First-principles data

compound & symmetry & system & theory & remark & result \\
\hline
cubic Zr$_3$Ni$_3$Sb$_4$ & I$\bar{4}$3d & negative charge carriers (e⁻) & HSE06 + spin-orbit coupling & - & Seebeck coefficient at 600 K and a carrier concentration of 1e+18 cm⁻³ -398 uV/K; Seebeck coefficient at 600 K and a carrier concentration of 1e+19 cm⁻³ -316 uV/K; Seebeck coefficient at 600 K and a carrier concentration of 1e+20 cm⁻³ -140 uV/K; Seebeck coefficient at 600 K and a carrier concentration of 1e+21 cm⁻³ -47 uV/K \\
YMgAl & P-62m & holes & HSE06 + spin-orbit coupling & - & Seebeck coefficient at 600 K and a carrier concentration of 1e+18 cm⁻³ -19 uV/K; Seebeck coefficient at 600 K and a carrier concentration of 1e+19 cm⁻³ -18 uV/K; Seebeck coefficient at 600 K and a carrier concentration of 1e+20 cm⁻³ -17 uV/K; Seebeck coefficient at 600 K and a carrier concentration of 1e+21 cm⁻³ 19 uV/K \\
trigonal SrVAsO$_6$ & P$\bar{3}$1c & negative charge carriers (e⁻) & HSE06 + spin-orbit coupling & - & Seebeck coefficient at 600 K and a carrier concentration of 1e+18 cm⁻³ -670 uV/K; Seebeck coefficient at 600 K and a carrier concentration of 1e+19 cm⁻³ -472 uV/K; Seebeck coefficient at 600 K and a carrier concentration of 1e+20 cm⁻³ -274 uV/K; Seebeck coefficient at 600 K and a carrier concentration of 1e+21 cm⁻³ -86 uV/K \\
monoclinic KAlF$_4$ & P2$_1$/m & p-type carriers & r²SCAN + spin-orbit coupling & The holes are so heavy that they may hop rather than move in bands, which the calculation assumes & Seebeck coefficient at 600 K and a carrier concentration of 1e+18 cm⁻³ 841 uV/K; Seebeck coefficient at 600 K and a carrier concentration of 1e+19 cm⁻³ 643 uV/K; Seebeck coefficient at 600 K and a carrier concentration of 1e+20 cm⁻³ 444 uV/K; Seebeck coefficient at 600 K and a carrier concentration of 1e+21 cm⁻³ 244 uV/K \\
monoclinic La$_3$ONSe$_2$ & C2/m & negative charge carriers (e⁻) & HSE06 + spin-orbit coupling & - & Seebeck coefficient at 600 K and a carrier concentration of 1e+18 cm⁻³ -607 uV/K; Seebeck coefficient at 600 K and a carrier concentration of 1e+19 cm⁻³ -410 uV/K; Seebeck coefficient at 600 K and a carrier concentration of 1e+20 cm⁻³ -225 uV/K; Seebeck coefficient at 600 K and a carrier concentration of 1e+21 cm⁻³ -97 uV/K \\
trigonal Ho$_2$O$_2$(CN$_2$) & P$\bar{3}$m1 & p-type carriers & r²SCAN + spin-orbit coupling & - & Seebeck coefficient at 600 K and a carrier concentration of 1e+18 cm⁻³ 796 uV/K; Seebeck coefficient at 600 K and a carrier concentration of 1e+19 cm⁻³ 598 uV/K; Seebeck coefficient at 600 K and a carrier concentration of 1e+20 cm⁻³ 399 uV/K; Seebeck coefficient at 600 K and a carrier concentration of 1e+21 cm⁻³ 204 uV/K \\
rhombohedral Mg$_4$ZnSe$_5$ & R3m & p-type carriers & r²SCAN + spin-orbit coupling & - & Seebeck coefficient at 600 K and a carrier concentration of 1e+18 cm⁻³ 575 uV/K; Seebeck coefficient at 600 K and a carrier concentration of 1e+19 cm⁻³ 379 uV/K; Seebeck coefficient at 600 K and a carrier concentration of 1e+20 cm⁻³ 201 uV/K; Seebeck coefficient at 600 K and a carrier concentration of 1e+21 cm⁻³ 88 uV/K \\
hexagonal Na$_6$WP$_4$ & P6$_3$mc & negative charge carriers (e⁻) & r²SCAN + spin-orbit coupling & The undoped crystal's own electrons and holes change the coefficient by 10 μV/K or more up to 10¹⁸ per cm³ at 900 K, and the second set's often at heavier doping and lower temperature too. Those values hang on the gap, and on giving electrons and holes the same relaxation time. r2SCAN usually makes a gap too narrow. HSE06 gives these bands a gap of 1.80 eV & Seebeck coefficient at 600 K and a carrier concentration of 1e+18 cm⁻³ -720 uV/K; Seebeck coefficient at 600 K and a carrier concentration of 1e+19 cm⁻³ -522 uV/K; Seebeck coefficient at 600 K and a carrier concentration of 1e+20 cm⁻³ -325 uV/K; Seebeck coefficient at 600 K and a carrier concentration of 1e+21 cm⁻³ -136 uV/K \\
Sr2NbO3N & Cmcm & holes & r²SCAN + spin-orbit coupling & The undoped crystal's own electrons and holes change the coefficient by 10 μV/K or more up to 10¹⁸ per cm³ at 900 K, and the second set's often at heavier doping and lower temperature too. Those values hang on the gap, and on giving electrons and holes the same relaxation time. r2SCAN usually makes a gap too narrow. HSE06 gives these bands a gap of 1.52 eV & Seebeck coefficient at 600 K and a carrier concentration of 1e+18 cm⁻³ 586 uV/K; Seebeck coefficient at 600 K and a carrier concentration of 1e+19 cm⁻³ 388 uV/K; Seebeck coefficient at 600 K and a carrier concentration of 1e+20 cm⁻³ 192 uV/K; Seebeck coefficient at 600 K and a carrier concentration of 1e+21 cm⁻³ 41 uV/K \\
rhombohedral BiInO$_3$ & R3c & p-type carriers & r²SCAN + spin-orbit coupling & - & Seebeck coefficient at 600 K and a carrier concentration of 1e+18 cm⁻³ 837 uV/K; Seebeck coefficient at 600 K and a carrier concentration of 1e+19 cm⁻³ 638 uV/K; Seebeck coefficient at 600 K and a carrier concentration of 1e+20 cm⁻³ 440 uV/K; Seebeck coefficient at 600 K and a carrier concentration of 1e+21 cm⁻³ 242 uV/K \\
tetragonal Ag$_2$MgSiS$_4$ & I$\bar{4}$ & negative charge carriers (e⁻) & r²SCAN + spin-orbit coupling & - & Seebeck coefficient at 600 K and a carrier concentration of 1e+18 cm⁻³ -410 uV/K; Seebeck coefficient at 600 K and a carrier concentration of 1e+19 cm⁻³ -219 uV/K; Seebeck coefficient at 600 K and a carrier concentration of 1e+20 cm⁻³ -74 uV/K \\
rhombohedral K$_2$SrCr$_2$O$_8$ & R$\bar{3}$m & negative charge carriers (e⁻) & r²SCAN + spin-orbit coupling & - & Seebeck coefficient at 600 K and a carrier concentration of 1e+18 cm⁻³ -802 uV/K; Seebeck coefficient at 600 K and a carrier concentration of 1e+19 cm⁻³ -603 uV/K; Seebeck coefficient at 600 K and a carrier concentration of 1e+20 cm⁻³ -405 uV/K; Seebeck coefficient at 600 K and a carrier concentration of 1e+21 cm⁻³ -207 uV/K \\